Calculated properties

Calculations on the Pmmn CuTe(001)/P-4m2 CdZnTe<sub>2</sub>(001) [zincblende (100)] interface with r2SCAN+rVV10 (remark: this method failed a lab check: work of separation) yield a work of separation of 0.25 J/m².
Calculations on the R-3c IrF<sub>3</sub>(10-11)/Fm-3m KI(100) interface with r2SCAN+rVV10 yield a work of separation of 1.20 J/m², a shortest distance across of 2.44 Å and an interface dipole of 1.57 eV.
With r2SCAN+rVV10, we obtain for the I4/mcm Ta<sub>2</sub>Si(112)/P4/nmm ZrSiSe(001) interface a work of separation of 1.57 J/m², a shortest distance across of 2.49 Å and a contact potential of -1.16 eV.
With r2SCAN+rVV10, we obtain for the I4/mmm HfH<sub>2</sub>(112)/P6<sub>2</sub>22 TaGe<sub>2</sub>(10-10) interface a work of separation of 3.11 J/m², a shortest distance across of 1.93 Å and a contact potential of -0.593 eV.
With r2SCAN+rVV10, we obtain for I4/mcm CuAl2(110) on Fd-3m LaRu2(111) a work of separation of 3.61 J/m², a shortest distance across of 2.42 Å and a contact potential of 1.67 eV.
Calculations on double-layer GeS with r2SCAN+rVV10 yield a work of separation of 0.454 J/m², a shear stiffness of 42.4 GPa/nm and a gap between the layers' outermost nuclei of 2.64 Å.
Calculations on the Fm-3m Rh<sub>2</sub>P(111)/R32 Ga<sub>7</sub>Te<sub>10</sub>(01-12) interface with r2SCAN+rVV10 (remark: this method failed a lab check: work of separation) yield a work of separation of 1.46 J/m².
With r2SCAN+rVV10, we obtain for Fm-3m CeO2(110) on Fm-3m Rb2Se(110) a work of separation of 0.958 J/m², a shortest distance across of 2.82 Å and an interface dipole of 0.520 eV.
With r2SCAN+rVV10, we obtain for the Fm-3m CaF<sub>2</sub>(110)/Pna2<sub>1</sub> MgGeN<sub>2</sub>(010) interface a work of separation of 1.08 J/m², a shortest distance across of 1.86 Å and an interface dipole of -2.07 eV.
Calculations on the Cm ScAl<sub>3</sub>N<sub>4</sub>(010) [wurtzite (11-20)]/P-4m2 Ga<sub>2</sub>AsP(100) [zincblende (110)] interface with r2SCAN+rVV10 yield a work of separation of 1.28 J/m², a shortest distance across of 1.76 Å and an interface dipole of -1.14 eV.
With r2SCAN+rVV10, we obtain for the Fm-3m TiC(100)/P2<sub>1</sub>/c Ba<sub>3</sub>As<sub>14</sub>(001) interface (remark: this method failed a lab check: work of separation) a work of separation of 0.688 J/m².
Calculations on P-6m2 MoP(10-10) on Pnma Co2Si(100) with r2SCAN+rVV10 yield a work of separation of 4.34 J/m², a shortest distance across of 2.11 Å and a contact potential of 1.36 eV.
With r2SCAN+rVV10, we obtain for the Cmcm LaRh(010)/Fm-3m NiSi<sub>2</sub>(110) interface a work of separation of 2.28 J/m², a shortest distance across of 2.46 Å and a contact potential of -2.04 eV.
With r2SCAN+rVV10, we obtain for the Pnma GeS(100)/F-43m InAs(110) interface a work of separation of 0.33 J/m², a shortest distance across of 3.12 Å and an interface dipole of 0.04 eV.
Calculations on P63/mmc MoSe2(0001) on Cmc21 Ag2GeS3(010) with r2SCAN+rVV10 yield a work of separation of 0.309 J/m², a shortest distance across of 3.26 Å and an interface dipole of -0.117 eV.
Calculations on the Fm-3m HgF<sub>2</sub>(110)/I4/mmm Bi<sub>2</sub>O<sub>2</sub>Se(103) interface with r2SCAN+rVV10 yield a work of separation of 1.16 J/m², a shortest distance across of 2.12 Å and an interface dipole of 0.72 eV.
With r2SCAN+rVV10, we obtain for Zr(0001) on CaF2(111) (fluorite structure) (remark: this method failed a lab check: a work of adhesion's change between two substrates) a work of separation of 0.790 J/m², a work of adhesion (at most twice the metal's surface energy) of 0.789 J/m² and a contact angle of 127 degrees.
With r2SCAN+rVV10, we obtain for the I-42d CuPN<sub>2</sub>(101)/P4<sub>2</sub>/mnm GeO<sub>2</sub>(100) interface a work of separation of 1.16 J/m², a shortest distance across of 1.87 Å and an interface dipole of -1.37 eV.
With r2SCAN+rVV10, we obtain for the P3<sub>1</sub>21 BaZnO<sub>2</sub>(01-12)/F-43m InAs(100) interface a work of separation of 1.19 J/m², a shortest distance across of 2.09 Å and an interface dipole of -0.88 eV.
With r2SCAN+rVV10, we obtain for Pm-3m NbIr3(110) on Cmcm YSi(111) a work of separation of 4.32 J/m², a shortest distance across of 2.35 Å and a contact potential of 0.96 eV.
With r2SCAN+rVV10, we obtain for Ca(001) deposited on anti-CdI2-structured Ta<sub>2</sub>C(0001) a work of separation of 2.07 J/m², a work of adhesion (at most twice the metal's surface energy) of 1.10 J/m², a contact angle of 0 degrees and a spacing of 2.82 Å.
Calculations on Zn(0001) deposited on S-terminated 211 MAX-structured Ti<sub>2</sub>SC(0001) with r2SCAN+rVV10 yield a work of separation of 1.09 J/m², a work of adhesion (at most twice the metal's surface energy) of 1.09 J/m², a contact angle of 27 degrees and a spacing of 2.57 Å.
With r2SCAN+rVV10, we obtain for the Im-3m Ta(100)/Cmce Ba<sub>5</sub>Sb<sub>4</sub>(100) interface (remark: this method failed a lab check: work of separation) a work of separation of 2.00 J/m².
With r2SCAN+rVV10, we obtain for CuAu(101) on TiO2(101) (rutile structure) (remark: this method failed a lab check: a work of adhesion's change between two substrates) a work of separation of 0.87 J/m², a work of adhesion (at most twice the metal's surface energy) of 0.87 J/m² and a contact angle of 112 degrees.